Calculated properties

intermetallic Pt3Pd in I4/mmm by PBEsol+DMFT -> Sommerfeld coefficient 18.780 mJ/(mol K²)
ordered Hf0.5Ti0.5WO4 in Cmmm by PBEsol+DMFT -> Sommerfeld coefficient 4.266 mJ/(mol K²)
intermetallic Ti2TaZn6 in P6/mmm, (10-10) face, thickness t = 18.9 Å by PBEsol+DMFT -> Sommerfeld coefficient 30.825 mJ/(mol K²)
C14 TiCr2, (0001) in-plane biaxial strain of -2% by PBEsol+DMFT -> Sommerfeld coefficient 5.775 mJ/(mol K²)
zirconium cobalt copper silicide ZrCoCuSi2 in F222 by PBEsol+DMFT -> Sommerfeld coefficient 13.290 mJ/(mol K²)
cobalt silicide CoSi in Pnma, (001) in-plane biaxial strain of +2.4% by PBEsol+DMFT -> Sommerfeld coefficient 6.130 mJ/(mol K²); vs experiment: unstrained CoSi (P213): Sommerfeld coefficient = 1.3 mJ/(mol K²)
V2GeN in P63/mmc, lattice parameters set to Ti2GeN values by PBEsol+DMFT -> Sommerfeld coefficient 13.064 mJ/(mol K²)
intermetallic TiFe4In in F-43m, (111) in-plane biaxial strain of +0.8% by PBEsol+DMFT -> Sommerfeld coefficient 63.30 mJ/(mol K²)